According to r2SCAN, Ni$_3$Cu$_5$ in P4mm has a unit cell volume of 88.23 Å³ and a number of atoms in the cell of 8. According to r2SCAN, Tb$_7$Cu$_3$Te$_{12}$ in P31m has a unit cell volume of 701.4 Å³ and a number of atoms in the cell of 22. At the HSE06 level, CuYSn in P6$_3$mc shows a unit cell volume of 129.9 Å³, a number of formula units Z of 2 and a volume per atom of 21.64 Å³. According to vdW-DF2, Ba$_3$ThSe$_7$ in Imm2 has a unit cell volume of 764.3 Å³ and a number of atoms in the cell of 22. At the SevenNet-l3i5 (machine-learned potential) level, FeAuZn in P4/nmm (remark: doubtful: it relaxed to a cell whose proportions differ from the given one's by over 8%) shows a unit cell volume (6 atoms) of 86.38 Å³. At the PBEsol level, alpha-Zr in P6$_3$/mmc shows a unit cell volume of 44.75 Å³ and a number of atoms in the cell of 2. At the MACE-MPA-0+D3(BJ) (machine-learned potential) level, Sc$_8$Se$_6$Te$_3$S$_3$ in P2/m shows a unit cell volume of 480.2 Å³ and a number of formula units Z of 1. At the r2SCAN level, CaMgC in P4/nmm shows a unit cell volume of 93.72 Å³ and a number of formula units Z of 2. According to PBE+U, GdAg$_2$TlS$_3$ in Pnma has a unit cell volume (Z = 4) of 659.4 Å³ and a volume per atom of 23.55 Å³. At the r2SCAN level, Ga$_3$Al$_2$N$_3$P$_2$ in Cm shows a unit cell volume of 283.8 Å³ and a number of formula units Z of 2. According to LDA, P$_4$Te$_3$ in R$\bar{3}$m has a unit cell volume (hexagonal axes) of 445.3 Å³ and a number of atoms in the cell of 21. At the r2SCAN level, Zr$_3$ScAg$_4$ in I4mm shows a unit cell volume (16 atoms) of 319.5 Å³.